Computed values

compound & theory & remark & hole barrier [eV] \\
\hline
CdPt/HfO$_{2}$ interface & r²SCAN with HSE06 band edges & a learned potential made the glass; doubtful & 3.647 \\
Nb3Sb on amorphous ZrO2 & r²SCAN with HSE06 band edges & a learned potential made the glass; doubtful & 3.877 \\
Sb$_{3}$Co/HfSiO$_{4}$ interface & r²SCAN with HSE06 band edges & a learned potential made the glass; doubtful & 4.13 \\
ML BiOBr supported on Ru(0001) & r²SCAN+rVV10 with HSE06 band edges & this method failed a lab check: a barrier's change between two contacts, against spectra & 3.61 \\
crystalline Pt3Ti on amorphous HfSiO4 with 7 O/nm² between them & r²SCAN with HSE06 band edges & a learned potential made the glass; doubtful & 2.673 \\
crystalline Ta$_{3}$WN$_{4}$/Al$_{2}$O$_{3}$ interface & r²SCAN with HSE06 band edges & a learned potential made the glass; doubtful & 3.877 \\
amorphous La0.7Zn0.3O1.16N0.13 on GaN & r²SCAN with hybrid band edges & a learned potential made the glass & -0.509 \\
Mo$_{3}$W/ZrO$_{2}$ interface & r²SCAN with HSE06 band edges & a learned potential made the glass; doubtful & 3.926 \\
Y$_{3}$Zr/Al$_{2}$O$_{3}$ interface & r²SCAN with HSE06 band edges & a learned potential made the glass; doubtful & 4.979 \\
MoPd/SiO$_{2}$ interface & r²SCAN with HSE06 band edges & a learned potential made the glass; doubtful & 4.71 \\
interface between Ta$_{0.8}$Si$_{0.2}$O$_{2.4}$ and GaN & r²SCAN with hybrid band edges & a learned potential made the glass & 1.556 \\
crystalline NbC/HfO$_{2}$ interface, interfacial oxygen 2 nm⁻² & r²SCAN with HSE06 band edges & a learned potential made the glass; doubtful & 2.841 \\